Simulation summary

According to r²SCAN, the (010) face of danburite (B2CaO8Si2) has a surface energy γ of 0.94 J/m².

At the r²SCAN level, the Cu3Au-type InMg3 (110) surface (a half layer of MgIn termination above 2 Mg) shows a surface energy γ of 0.71 J/m².

At the r²SCAN level, the (10-11) face of Zr3Os3AlSi2 (zirconium osmium aluminum silicide) in P-62m, No. 189 shows a surface energy γ of 2.54 J/m².

At the LDA (VWN) level, the (100) face of Sr2Ag2Ge (strontium silver germanide) in C2/c, No. 15 (slab thickness = 9.8 Å) (remark: doubtful: it includes the strain energy of another functional's geometry) shows a surface energy γ of 0.81 J/m².

According to r2SCAN+rVV10, the defect chalcopyrite Ga2Se4Zn (103) surface in I-4, No. 82 has a surface energy γ of 0.67 J/m².

According to DFT-LDA, the (010) face of CaLaCuTe3 (calcium lanthanum copper telluride) in P21/m, No. 11 (slab thickness = 8.6 Å) (remark: doubtful: it includes the strain energy of another functional's geometry) has a surface energy γ of 0.63 J/m².

At the r²SCAN level, the (11-1) face of Ti5TaC3 (titanium tantalum carbide) in C2/m, No. 12 shows a surface energy γ of 2.95 J/m².

At the r²SCAN level, the (110) face of In8Ga3AlAs12 (indium gallium aluminum arsenide) in I-4, No. 82 shows a surface energy γ of 0.62 J/m².

According to DFT-LDA, the (100) face of Rh4Zn3Sb (rhodium zinc antimonide) in I4/mmm, No. 139 (slab thickness = 10.8 Å) (remark: doubtful: it includes the strain energy of another functional's geometry) has a surface energy γ of 2.02 J/m².

At the r²SCAN level, the intermetallic Fe2CoAl (110) surface in F-43m, No. 216 (slab thickness = 9.9 Å) shows a surface energy γ of 2.22 J/m².

At the GGA-PBEsol level, the intermetallic MgCoIn2 (111) surface in P42/mnm, No. 136 (non-spin-polarized) shows a surface energy γ of 1.12 J/m².

According to r²SCAN, the (01-12) face of Ba3Y4O9 (barium yttrium oxide) in R32, No. 155 has a surface energy γ of 0.91 J/m².

At the r2SCAN+rVV10 level, the intermetallic SrSn2Bi (0001) surface in R-3m, No. 166 shows a surface energy γ of 0.48 J/m².

According to r²SCAN, the MgNOTi (001) surface in P4/nmm, No. 129 has a surface energy γ of 1.04 J/m².

According to r²SCAN, the intermetallic Sr4Mg3 (110) surface in I4/mmm, No. 139 (slab thickness = 8.6 Å) has a surface energy γ of 0.43 J/m².

At the GGA-PBEsol level, the (10-13) face of MgVMo3N6 (magnesium vanadium molybdenum nitride) in P-6c2, No. 188 shows a surface energy γ of 2.36 J/m².

According to r²SCAN, the (010) face of Mg3Nb2O8 (magnesium niobium oxide) in C2/m, No. 12 has a surface energy γ of 0.88 J/m².

At the r²SCAN level, the 6H-SZn (10-10) surface in P63mc, No. 186 (a half layer of SZn termination above SZn) shows a surface energy γ of 0.82 J/m².

At the r²SCAN level, the (001) face of Ni3ZnB2 (nickel zinc boride) in C2/m, No. 12 (non-spin-polarized) shows a surface energy γ of 1.89 J/m².

According to r²SCAN, the (101) face of Sr4In2N (strontium indium nitride) in I41/amd, No. 141 (Sr termination above SrN, Sr and In) has a surface energy γ of 0.60 J/m².

According to HSEsol, the intermetallic SrIr2In2 (100) surface in P4/nmm, No. 129 (slab thickness = 9.0 Å) (remark: doubtful: it includes the strain energy of another functional's geometry) has a surface energy γ of 1.07 J/m².

At the r²SCAN level, the intermetallic Re2Fe3Al4 (010) surface in C2/m, No. 12 shows a surface energy γ of 2.04 J/m².

At the r²SCAN level, the (130) face of Ti4NiC2 (titanium nickel carbide) in Cmcm, No. 63 (TiNi termination above 2 Ti) shows a surface energy γ of 2.11 J/m².

According to r²SCAN, the (10-11) face of Zr5Ge4 (zirconium germanide) in P63/mcm, No. 193 has a surface energy γ of 1.80 J/m².